[r²SCAN+rVV10] Ca2PdGa3Al4 in P-4m2: unit cell volume (10 atoms) = 192.7 Å³
[DFT-r2SCAN] Pt4Co11Ge in I4/mmm, tetragonal: conventional cell volume = 394.2 Å³, number of atoms in the cell = 32
[SOGGA11] KCsTe in P4/nmm, tetragonal (remark: doubtful: it relaxed to a cell whose proportions differ from the given one's by over 8%): conventional cell volume (6 atoms) = 350.2 Å³
[r²SCAN+rVV10] GaAg2Rb3SeS3 in P21/c, monoclinic: unit cell volume (Z = 4) = 1206 Å³